{"formula": "Ca3Bi2Sb", "sg": "P63/mcm, No. 193", "xc": "r2SCAN+rVV10", "Fermi-level density of states g(EF) in the presence of SOC [per eV per atom]": 0.26}
{"formula": "CrNi12Pt3", "sg": "P4/mmm, No. 123", "xc": "DFT-r2SCAN", "Fermi-level density of states g(EF) in the presence of SOC [per eV per atom]": 1.02, "cohesive energy including spin-orbit coupling [eV atom⁻¹]": 4.65}
{"formula": "Hf2Ni3PdAl2", "sg": "P-4m2, No. 115", "xc": "DFT-r2SCAN", "Fermi-level density of states g(EF) in the presence of SOC [per eV per atom]": 0.64}
{"formula": "CaIr3Si2", "sg": "Imma", "xc": "DFT-r2SCAN", "Fermi-level density of states g(EF) in the presence of SOC [per eV per atom]": 0.33, "cohesive energy including spin-orbit coupling [eV atom⁻¹]": 5.95}
{"formula": "Sr2Pt4ZnSn3", "sg": "P-4m2, No. 115", "xc": "DFT-r2SCAN", "Fermi-level density of states g(EF) in the presence of SOC [per eV per atom]": 0.48}
{"formula": "MgHfPt", "sg": "P4/nmm", "xc": "DFT-r2SCAN", "Fermi-level density of states g(EF) in the presence of SOC [per eV per atom]": 0.56, "cohesive energy including spin-orbit coupling [eV atom⁻¹]": 5.08}
{"formula": "Ba2In2Bi2P", "sg": "C2/m", "xc": "r2SCAN+rVV10", "Fermi-level density of states g(EF) in the presence of SOC [per eV per atom]": 0.26}